DFT results

The Znᵢ defect in In₄GeSe₄ (space group Pa3̄) was studied in the study of a defect (r2SCAN, against HSE06's band edges), where its defect's formation energy in mid-gap, under the growth that favours it equals 0.32 eV and its interstitial's formation energy in mid-gap, from its element equals -0.02 eV.

Within HSE06, a random solid solution of YV₀.₁₂₅Al₀.₈₇₅O₃ (space group Pnma) is found to have a calculated band gap of 3.1 eV.

Mn₂CoGe (space group Imm2) was studied in r2SCAN, where its volume equals 13 Å³ per atom.

P63/mmc Be(0001) on P-3m1 Ge2Sb2Te5(0001) was studied in r2SCAN+rVV10 (remark: this method failed a lab check: work of separation), where its work of separation equals 0.40 J/m².

Ca₇Ta₁₆PoO₄₈ (space group Fmm2) was studied in HSEsol, where its net magnetic moment equals 0.0 μB per atom.

Ac₃O₄I (space group P4/mmm) (calculated at 300 K) was studied in r2SCAN, where its lattice thermal conductivity (a) equals 5.5 W/(m K), its lattice thermal conductivity (b) equals 5.5 W/(m K) and its lattice thermal conductivity (c) equals 0.80 W/(m K).

yttrium scandate (space group Ibca) was studied in r2SCAN+rVV10, where its shear modulus equals 74 GPa and its Young's modulus equals 192 GPa.

Within r2SCAN, Sc₃InSe (space group P2₁/m) is found to have an electrons per atom (filled shells, Sc 3d) of 1.9, a band centre from the Fermi level (filled shells, Sc 3d) of -1.64 eV, an electrons per atom (filled shells, In 5s) of 1.2, a band centre from the Fermi level (filled shells, In 5s) of -5.79 eV, an electrons per atom (filled shells, In 5p) of 2.6 and a band centre from the Fermi level (filled shells, In 5p) of -2.07 eV.

Within r2SCAN+rVV10, the (100) facet of suredaite (PbSnS₃) (terminated by Pb over S, from the bulk band edges) is found to have a surface electron affinity of 4.5 eV.

The (101) facet of rammelsbergite (nickel diarsenide) (space group Pnnm) (NSP calculation) was studied in r2SCAN, where its work function equals 5.1 eV.

ZrNiGa (space group P-62m) was studied in r2SCAN, where its net magnetic moment equals 0.0 μB per atom.

ordered Mg₀.₂Cd₀.₈S (space group I4̄) was studied in HSE06, where its calculated band gap equals 2.6 eV.

Within r2SCAN+U+rVV10, beta-titanium trichloride is found to have a share of the heat-carrying phonons' scattering that is by four-phonon collisions at 300 K by the Boltzmann equation in r2SCAN+U of 26.6 % and a free path beyond which half of the heat is carried at 300 K by the Boltzmann equation in r2SCAN+U of 17.7 nm.

Within r2SCAN, LiSmO2 (space group P21/c) is found to have a highest phonon frequency of 694 cm-1, a highest longitudinal phonon frequency at gamma of 694 cm-1, a mean phonon frequency of 334 cm-1, a Debye temperature of the mean phonon frequency of 641 K, a widest phonon gap of 11 cm-1 and a zero point energy of 62.2 meV/atom.

Within r2SCAN with HSE06 band edges, the V_Al defect in monoclinic YAM (4e Wyckoff site, (x, y, z) = (0.09, 0.68, 0.38)) is found to have a zero phonon line (electron capture at charge -2) of 3.37 eV, a relaxation energy (electron capture at charge -2) of 1.43 eV, a mean phonon energy (electron capture at charge -2) of 56 meV, a lower bound on the Huang Rhys factor (electron capture at charge -2) of 25.7, a classical barrier to nonradiative capture (electron capture at charge -2) of 0.66 eV and an emission peak if radiative (electron capture at charge -2) of 1.94 eV.

Within r2SCAN, TiVWIr (space group F4̄3m) is found to have a states at the Fermi level of 0.21 per eV per atom.